Simulation summary

Al4(P2S6)3 in C2, Br on S's site, site 4c at 0.08 0.02 0.76 | r2SCAN+rVV10 with HSE06 band edges | no. of unpaired electrons for defect charge +1 0.00 | no. of unpaired electrons for defect charge 0 1 | no. of unpaired electrons for defect charge -1 0.00